First-principles data

1. CH2HgN5 (P2_1/c): r2SCAN+rVV10 lattice vibrational entropy at 50 K 25.2 J/(mol K), lattice vibrational entropy at 100 K 56.7 J/(mol K), lattice vibrational entropy at 200 K 106.2 J/(mol K), lattice vibrational entropy at 298 K 144.0 J/(mol K), lattice vibrational entropy at 600 K 237.6 J/(mol K), lattice vibrational entropy at 1000 K 326.7 J/(mol K)
2. Ag2GeSeS2 (Cmc2_1): DFT-r2SCAN lattice vibrational entropy at 50 K 53.4 J/(mol K), lattice vibrational entropy at 100 K 108.0 J/(mol K), lattice vibrational entropy at 200 K 187.8 J/(mol K), lattice vibrational entropy at 298 K 241.8 J/(mol K), lattice vibrational entropy at 600 K 342.6 J/(mol K), lattice vibrational entropy at 1000 K 418.2 J/(mol K)
3. Bi2(SeO4)(TeO3)2 (C2/c): DFT-r2SCAN lattice vibrational entropy at 50 K 56 J/(mol K), lattice vibrational entropy at 100 K 140 J/(mol K), lattice vibrational entropy at 200 K 279 J/(mol K), lattice vibrational entropy at 298 K 387 J/(mol K), lattice vibrational entropy at 600 K 612 J/(mol K), lattice vibrational entropy at 1000 K 795 J/(mol K)
4. KH3F4 (R-3c): DFT-r2SCAN lattice vibrational entropy at 50 K 25.6 J/(mol K), lattice vibrational entropy at 100 K 71.2 J/(mol K), lattice vibrational entropy at 200 K 138.4 J/(mol K), lattice vibrational entropy at 298 K 185.6 J/(mol K), lattice vibrational entropy at 600 K 284.8 J/(mol K), lattice vibrational entropy at 1000 K 368.8 J/(mol K)
5. K2Mn3S4 (P2/c): DFT-r2SCAN lattice vibrational entropy at 50 K 36.9 J/(mol K), lattice vibrational entropy at 100 K 107.1 J/(mol K), lattice vibrational entropy at 200 K 222.3 J/(mol K), lattice vibrational entropy at 298 K 302.4 J/(mol K), lattice vibrational entropy at 600 K 452.7 J/(mol K), lattice vibrational entropy at 1000 K 566.1 J/(mol K)
6. double perovskite calcium orthotellurate (Ca3TeO6): DFT-r2SCAN lattice vibrational entropy at 50 K 10 J/(mol K), lattice vibrational entropy at 100 K 44 J/(mol K), lattice vibrational entropy at 200 K 124 J/(mol K), lattice vibrational entropy at 298 K 194 J/(mol K), lattice vibrational entropy at 600 K 345 J/(mol K), lattice vibrational entropy at 1000 K 466 J/(mol K)
7. AgMnPdO4 (Imma): r2SCAN+U lattice vibrational entropy at 50 K 13.3 J/(mol K), lattice vibrational entropy at 100 K 39.9 J/(mol K), lattice vibrational entropy at 200 K 95.9 J/(mol K), lattice vibrational entropy at 298 K 144.9 J/(mol K), lattice vibrational entropy at 600 K 250.6 J/(mol K), lattice vibrational entropy at 1000 K 336.7 J/(mol K)
8. Sr5MnS6 (C2/m): r2SCAN+rVV10 lattice vibrational entropy at 50 K 46 J/(mol K), lattice vibrational entropy at 100 K 145 J/(mol K), lattice vibrational entropy at 200 K 308 J/(mol K), lattice vibrational entropy at 298 K 418 J/(mol K), lattice vibrational entropy at 600 K 620 J/(mol K), lattice vibrational entropy at 1000 K 772 J/(mol K)
9. Ra2MgCl6 (P2_1/c): r2SCAN+rVV10 lattice vibrational entropy at 50 K 60.3 J/(mol K), lattice vibrational entropy at 100 K 144.0 J/(mol K), lattice vibrational entropy at 200 K 269.1 J/(mol K), lattice vibrational entropy at 298 K 351.9 J/(mol K), lattice vibrational entropy at 600 K 504.0 J/(mol K), lattice vibrational entropy at 1000 K 618.3 J/(mol K)
10. Na3InCl6 (P-31c): r2SCAN+rVV10 lattice vibrational entropy at 50 K 48 J/(mol K), lattice vibrational entropy at 100 K 134 J/(mol K), lattice vibrational entropy at 200 K 271 J/(mol K), lattice vibrational entropy at 298 K 362 J/(mol K), lattice vibrational entropy at 600 K 532 J/(mol K), lattice vibrational entropy at 1000 K 658 J/(mol K)
11. MgNiMn3O8 (R-3m): r2SCAN+U lattice vibrational entropy at 50 K 6 J/(mol K), lattice vibrational entropy at 100 K 30 J/(mol K), lattice vibrational entropy at 200 K 104 J/(mol K), lattice vibrational entropy at 298 K 182 J/(mol K), lattice vibrational entropy at 600 K 369 J/(mol K), lattice vibrational entropy at 1000 K 525 J/(mol K)
12. lead sesquioxide (Pb2O3) (P2_1/c): DFT-r2SCAN lattice vibrational entropy at 50 K 21.5 J/(mol K), lattice vibrational entropy at 100 K 53.5 J/(mol K), lattice vibrational entropy at 200 K 106.0 J/(mol K), lattice vibrational entropy at 298 K 146.0 J/(mol K), lattice vibrational entropy at 600 K 226.5 J/(mol K), lattice vibrational entropy at 1000 K 288.5 J/(mol K) [experimental value: standard entropy = 152 J/(mol K) (monoclinic, 298 K)]
13. Cu2HgSnTeS3 (Cm): DFT-r2SCAN lattice vibrational entropy at 50 K 55.2 J/(mol K), lattice vibrational entropy at 100 K 127.2 J/(mol K), lattice vibrational entropy at 200 K 234.4 J/(mol K), lattice vibrational entropy at 298 K 307.2 J/(mol K), lattice vibrational entropy at 600 K 442.4 J/(mol K), lattice vibrational entropy at 1000 K 543.2 J/(mol K)
14. BaMoF6 (P-1): r2SCAN+U lattice vibrational entropy at 50 K 23.2 J/(mol K), lattice vibrational entropy at 100 K 72.8 J/(mol K), lattice vibrational entropy at 200 K 158.4 J/(mol K), lattice vibrational entropy at 298 K 221.6 J/(mol K), lattice vibrational entropy at 600 K 348.8 J/(mol K), lattice vibrational entropy at 1000 K 448.0 J/(mol K)
15. monoclinic gadolinium molybdate (Gd2Mo3O12): DFT-r2SCAN lattice vibrational entropy at 50 K 32 J/(mol K), lattice vibrational entropy at 100 K 104 J/(mol K), lattice vibrational entropy at 200 K 246 J/(mol K), lattice vibrational entropy at 298 K 360 J/(mol K), lattice vibrational entropy at 600 K 609 J/(mol K), lattice vibrational entropy at 1000 K 813 J/(mol K)
16. NaFe3(SO4)2(OH)6 (C2): r2SCAN+U lattice vibrational entropy at 50 K 34 J/(mol K), lattice vibrational entropy at 100 K 109 J/(mol K), lattice vibrational entropy at 200 K 265 J/(mol K), lattice vibrational entropy at 298 K 400 J/(mol K), lattice vibrational entropy at 600 K 720 J/(mol K), lattice vibrational entropy at 1000 K 1001 J/(mol K)
17. Mn4OF6 (P42/nmc): r2SCAN+U lattice vibrational entropy at 50 K 16 J/(mol K), lattice vibrational entropy at 100 K 72 J/(mol K), lattice vibrational entropy at 200 K 187 J/(mol K), lattice vibrational entropy at 298 K 277 J/(mol K), lattice vibrational entropy at 600 K 454 J/(mol K), lattice vibrational entropy at 1000 K 592 J/(mol K)
18. Gd2SCl4 (C2/c): DFT-r2SCAN lattice vibrational entropy at 50 K 31.5 J/(mol K), lattice vibrational entropy at 100 K 91.0 J/(mol K), lattice vibrational entropy at 200 K 185.5 J/(mol K), lattice vibrational entropy at 298 K 249.9 J/(mol K), lattice vibrational entropy at 600 K 368.2 J/(mol K), lattice vibrational entropy at 1000 K 456.4 J/(mol K)
19. monoclinic triiron tetraselenide (Fe3Se4): r2SCAN+rVV10 lattice vibrational entropy at 50 K 31.5 J/(mol K), lattice vibrational entropy at 100 K 96.6 J/(mol K), lattice vibrational entropy at 200 K 196.7 J/(mol K), lattice vibrational entropy at 298 K 261.8 J/(mol K), lattice vibrational entropy at 600 K 381.5 J/(mol K), lattice vibrational entropy at 1000 K 469.7 J/(mol K) [experimental value: standard entropy = 280 J/(mol K) (298 K)]
20. PbBiVO5 (P-1): DFT-r2SCAN lattice vibrational entropy at 50 K 34.4 J/(mol K), lattice vibrational entropy at 100 K 83.2 J/(mol K), lattice vibrational entropy at 200 K 162.4 J/(mol K), lattice vibrational entropy at 298 K 220.8 J/(mol K), lattice vibrational entropy at 600 K 343.2 J/(mol K), lattice vibrational entropy at 1000 K 440.0 J/(mol K)
21. tavorite lithium iron hydroxyphosphate (LiFe(PO4)(OH)): r2SCAN+U lattice vibrational entropy at 50 K 4.5 J/(mol K), lattice vibrational entropy at 100 K 23.4 J/(mol K), lattice vibrational entropy at 200 K 75.6 J/(mol K), lattice vibrational entropy at 298 K 125.1 J/(mol K), lattice vibrational entropy at 600 K 241.2 J/(mol K), lattice vibrational entropy at 1000 K 342.0 J/(mol K)
22. KCuZrF7 (Cmcm): DFT-r2SCAN lattice vibrational entropy at 50 K 28 J/(mol K), lattice vibrational entropy at 100 K 82 J/(mol K), lattice vibrational entropy at 200 K 184 J/(mol K), lattice vibrational entropy at 298 K 263 J/(mol K), lattice vibrational entropy at 600 K 422 J/(mol K), lattice vibrational entropy at 1000 K 546 J/(mol K)
23. BaMg4Ge3 (P4/mmm): DFT-r2SCAN lattice vibrational entropy at 50 K 24.0 J/(mol K), lattice vibrational entropy at 100 K 84.8 J/(mol K), lattice vibrational entropy at 200 K 189.6 J/(mol K), lattice vibrational entropy at 298 K 261.6 J/(mol K), lattice vibrational entropy at 600 K 396.8 J/(mol K), lattice vibrational entropy at 1000 K 497.6 J/(mol K)
24. manganese(IV) carbonate (Mn(CO3)2) (P2_1/c): r2SCAN+U lattice vibrational entropy at 50 K 5.4 J/(mol K), lattice vibrational entropy at 100 K 23.4 J/(mol K), lattice vibrational entropy at 200 K 71.1 J/(mol K), lattice vibrational entropy at 298 K 115.2 J/(mol K), lattice vibrational entropy at 600 K 224.1 J/(mol K), lattice vibrational entropy at 1000 K 323.1 J/(mol K)
25. ZnV2O2F8 (P-1): r2SCAN+rVV10 lattice vibrational entropy at 50 K 29 J/(mol K), lattice vibrational entropy at 100 K 87 J/(mol K), lattice vibrational entropy at 200 K 203 J/(mol K), lattice vibrational entropy at 298 K 296 J/(mol K), lattice vibrational entropy at 600 K 493 J/(mol K), lattice vibrational entropy at 1000 K 650 J/(mol K)
26. Y3BiO7 (P-1): DFT-r2SCAN lattice vibrational entropy at 50 K 14 J/(mol K), lattice vibrational entropy at 100 K 57 J/(mol K), lattice vibrational entropy at 200 K 152 J/(mol K), lattice vibrational entropy at 298 K 232 J/(mol K), lattice vibrational entropy at 600 K 402 J/(mol K), lattice vibrational entropy at 1000 K 536 J/(mol K)
27. Ba3MgPt2O9 (P63/mmc): DFT-r2SCAN lattice vibrational entropy at 50 K 38 J/(mol K), lattice vibrational entropy at 100 K 114 J/(mol K), lattice vibrational entropy at 200 K 256 J/(mol K), lattice vibrational entropy at 298 K 369 J/(mol K), lattice vibrational entropy at 600 K 603 J/(mol K), lattice vibrational entropy at 1000 K 788 J/(mol K)
28. CaScO(BO3) (Pnma): DFT-r2SCAN lattice vibrational entropy at 50 K 4.9 J/(mol K), lattice vibrational entropy at 100 K 23.1 J/(mol K), lattice vibrational entropy at 200 K 70.0 J/(mol K), lattice vibrational entropy at 298 K 112.7 J/(mol K), lattice vibrational entropy at 600 K 208.6 J/(mol K), lattice vibrational entropy at 1000 K 290.5 J/(mol K)
29. MnCoIrSi (F-43m): DFT-r2SCAN lattice vibrational entropy at 50 K 6.4 J/(mol K), lattice vibrational entropy at 100 K 27.6 J/(mol K), lattice vibrational entropy at 200 K 72.8 J/(mol K), lattice vibrational entropy at 298 K 106.8 J/(mol K), lattice vibrational entropy at 600 K 172.8 J/(mol K), lattice vibrational entropy at 1000 K 222.8 J/(mol K)
30. calcium hydroxide-II (Ca(OH)2): DFT-r2SCAN lattice vibrational entropy at 50 K 3.0 J/(mol K), lattice vibrational entropy at 100 K 15.5 J/(mol K), lattice vibrational entropy at 200 K 47.5 J/(mol K), lattice vibrational entropy at 298 K 75.0 J/(mol K), lattice vibrational entropy at 600 K 137.0 J/(mol K), lattice vibrational entropy at 1000 K 189.0 J/(mol K) [experimental value: Ca(OH)2 (portlandite, P-3m1): standard entropy = 83.4 J/(mol K) (298 K)]
31. KLaSiSe4 (P2_1): r2SCAN+rVV10 lattice vibrational entropy at 50 K 44.8 J/(mol K), lattice vibrational entropy at 100 K 112.7 J/(mol K), lattice vibrational entropy at 200 K 208.6 J/(mol K), lattice vibrational entropy at 298 K 271.6 J/(mol K), lattice vibrational entropy at 600 K 389.2 J/(mol K), lattice vibrational entropy at 1000 K 477.4 J/(mol K)
32. magnesium telluromolybdate (MgMoTeO6) (P2_12_12): r2SCAN+rVV10 lattice vibrational entropy at 50 K 13.5 J/(mol K), lattice vibrational entropy at 100 K 47.7 J/(mol K), lattice vibrational entropy at 200 K 119.7 J/(mol K), lattice vibrational entropy at 298 K 180.9 J/(mol K), lattice vibrational entropy at 600 K 312.3 J/(mol K), lattice vibrational entropy at 1000 K 420.3 J/(mol K)